{"formula": "LaScNi4In2", "sg": "P-6m2", "case": "on the lattice of LaYNi4In2", "xc": "DFT-PBEsol", "electronic density of states near the Fermi level (within about 0.2 eV) [states/eV per atom]": 0.692}
{"formula": "La3InO6", "sg": "Cmc21", "case": "O vacancy, site 8b at 0.16 0.01 0.27", "xc": "DD-RSH-CAM", "remark": "further charges may be stable", "E(2+/1+) - E_VBM [eV]": 4.32, "E_CBM - E(2+/1+) [eV]": 1.12, "E(1+/0) - E_VBM [eV]": 4.61, "donor ionization energy (1+/0) [eV]": 0.82}
{"formula": "Bi7ScTi6O24", "sg": "P1", "xc": "DFT-r2SCAN", "per-atom electron population of the occupied Ti(3d) states": 2.0, "centre of gravity of the occupied Ti 3d states with respect to the top of the valence band [eV]": -3.42, "per-atom electron population of the occupied O(2p) states": 4.9, "centre of gravity of the occupied O 2p states with respect to the top of the valence band [eV]": -2.74}
{"formula": "PrNiO3", "sg": "R-3c", "xc": "r²SCAN+U", "volume-specific absorption cross-section σ_abs/V of a small sphere in H₂O (400–700 nm) [μm²/μm³]": 16, "volume-specific absorption cross-section σ_abs/V of a small sphere in H₂O (700–1350 nm) [μm²/μm³]": 16}
{"formula": "ZrTi5Co4Si6", "sg": "Amm2", "xc": "r²SCAN+rVV10", "remark": "doubtful: it includes the strain energy of another functional's geometry", "formation energy from the elements [eV atom⁻¹]": -0.77}
{"formula": "Cs3CePa3Se8", "sg": "R-3m", "xc": "r²SCAN+rVV10", "computed band gap [eV]": 0.00}
{"formula": "CrVS3", "sg": "P2_1/m", "case": "at 600 K", "xc": "DFT-r2SCAN", "median heat-carrier MFP [nm]": 28, "median group velocity of heat-carrying phonons [km s⁻¹]": 3.2, "τ_median of heat-conducting phonons [ps]": 8.1}
{"formula": "PdCrF6", "sg": "R-3", "xc": "r²SCAN+U", "formation energy from the elements [eV atom⁻¹]": -2.23}
{"formula": "SrRhSi3", "sg": "I4mm", "xc": "DFT-r2SCAN", "ε2^inter(0.5 eV)": 81, "ε2^inter(0.75 eV)": 58, "ε2^inter(1 eV)": 45, "ε2^inter(1.25 eV)": 44, "ε2^inter(1.5 eV)": 30, "ε2^inter(2 eV)": 11}
{"formula": "3C-SiC", "sg": "F-43m", "case": "Sn on C's site", "xc": "r²SCAN with HSE06 band edges", "zero-phonon line (ZPL) for hole capture at q = 0 [eV]": 1.12, "reorganisation energy λ for hole capture by a centre of charge 0 [eV]": 0.31, "⟨ħω⟩ (h⁺ capture, initial q = 0) [meV]": 79, "S (Huang–Rhys, lower bound) for h⁺ capture at q = 0": 4.0, "classical energy barrier for hole capture by multiphonon emission at charge 0 [eV]": 0.52, "luminescence peak if a centre of charge 0 captures a hole radiatively [eV]": 0.81}
{"formula": "Rb2InHCl6", "sg": "Cm", "xc": "r²SCAN+rVV10", "dNN(H–Cl) [Å]": 1.30, "dNN(In–Cl) [Å]": 2.42, "dNN(Rb–Cl) [Å]": 3.33}
{"formula": "Mo2C", "sg": "P-31m", "case": "dilute Si solute", "xc": "DFT-r2SCAN", "remark": "it replaces Mo", "E_sol at the solubility limit [eV]": 2.95, "solute relaxation volume [Å³ per solute atom]": -3.1}
{"formula": "Sc3IrGa3Ge2", "sg": "P-62m", "xc": "DFT-r2SCAN", "ε2^inter(3 eV)": 22, "ε2^inter(5 eV)": 9.9}
{"formula": "ScZr4", "sg": "I4/m", "xc": "DFT-PBEsol", "resistivity–mean free path product in the basal plane [10⁻¹⁶ Ω m²]": 9.158, "ρλ figure of merit for c-axis transport [10⁻¹⁶ Ω m²]": 7.843, "ν (Hill average)": 0.329, "longitudinal sound velocity vl (polycrystalline) [km s⁻¹]": 4.653, "isotropic aggregate VS [km s⁻¹]": 2.351, "θD from the mean sound velocity [K]": 278.9}
{"formula": "Hf3Fe4Ge4", "sg": "Immm", "xc": "DFT-r2SCAN", "DOS at the Fermi level [per eV per atom]": 0.41}
{"formula": "amorphous 71GeO2·29Ta2O5", "xc": "r²SCAN+rVV10", "remark": "a learned potential made the glass", "high-frequency dielectric constant ε∞": 3.56, "static dielectric constant ε0": 11.7}
{"formula": "Na4Ga3Si3O12Cl sodalite", "xc": "DFT-HSE06", "electronic contribution to the dielectric constant": 2.28, "n": 1.51, "optical birefringence": 0.000, "sub-bandgap reflectance": 0.041, "high-frequency polarizability α∞ [Å³ per formula unit]": 25.5}
{"formula": "SnP2Se3S3", "sg": "R3", "case": "electrons", "xc": "r²SCAN+SOC", "remark": "The undoped crystal's own electrons and holes change the coefficient by 10 μV/K or more up to 10¹⁸ per cm³ at 900 K, and the second set's often at heavier doping and lower temperature too. Those values hang on the gap, and on giving electrons and holes the same relaxation time. r2SCAN usually makes a gap too narrow. HSE06 gives these bands a gap of 1.51 eV", "absolute Seebeck coefficient S(T = 300 K) at doping level N = 1e+18 cm⁻³ [μV K⁻¹]": -375, "absolute Seebeck coefficient S(T = 300 K) at doping level N = 1e+19 cm⁻³ [μV K⁻¹]": -191, "absolute Seebeck coefficient S(T = 300 K) at doping level N = 1e+20 cm⁻³ [μV K⁻¹]": -106, "absolute Seebeck coefficient S(T = 300 K) at doping level N = 1e+21 cm⁻³ [μV K⁻¹]": -62}
{"formula": "Sc2Fe3Ir", "sg": "P6_3/mmc", "xc": "DFT-r2SCAN", "B0 [GPa]": 128}
{"formula": "Sr6CdHf(BO3)6", "sg": "R-3", "xc": "DFT-HSE06", "electronic contribution to the dielectric constant": 3.01, "n": 1.74, "optical birefringence": 0.033, "sub-bandgap reflectance": 0.072, "high-frequency polarizability α∞ [Å³ per formula unit]": 38.6}
{"formula": "PtAuGa4", "sg": "P4/mmm", "xc": "DFT-r2SCAN", "unscreened Drude plasma energy [eV]": 7.71, "lowest principal unscreened plasma frequency [eV]": 7.48, "lowest plasmon energy ħω_pl [eV]": 14.94, "Q_LSP (−ε′/ε″) at 633 nm": 1.2, "solar absorptance αs (opaque) [%]": 26, "T_lum (film thickness 10 nm) [%]": 38}
{"formula": "C14H10O4S2", "sg": "C2/c", "xc": "r²SCAN+rVV10", "hull distance [meV per atom]": 175, "energy of cohesion [eV atom⁻¹]": 5.23, "crystallographic density Dx [g/cm^3]": 1.65}
{"formula": "RbTlSiSe3", "sg": "C2/m", "xc": "r²SCAN+rVV10", "electric field gradient Vzz at Si [×10²¹ V/m²]": -2.24, "electric field gradient asymmetry η at the silicon nucleus": 0.96}
{"formula": "CoCrV4O12", "sg": "P1", "xc": "r²SCAN+U", "net spin moment [μ_B/atom]": 0.06}